tripotassium vanadate [I-43m, No. 217] was studied in DFT-r2SCAN, where its density equals 2.76 g/cm³, its energy above competing phases equals 71 meV/atom and its cohesive energy equals 4.62 eV/atom.

Within r2SCAN+rVV10, Hg2BeF6 [C2/c] is found to have a density of 8.12 g/cm³, an energy above competing phases of 0 meV/atom and a cohesive energy of 3.44 eV/atom.

DyInRh2 [Fm-3m, No. 225] was studied in DFT-PBE, where its density equals 10.96 g/cm³, its energy above competing phases equals -79 meV/atom and its states at Fermi level equals 0.33 per eV per atom.

Within r2SCAN+rVV10, BiLaNi [P4/nmm, No. 129] is found to have a density of 9.07 g/cm³, an energy above competing phases of 207 meV/atom, a cohesive energy of 4.56 eV/atom and a states at Fermi level of 0.37 per eV per atom.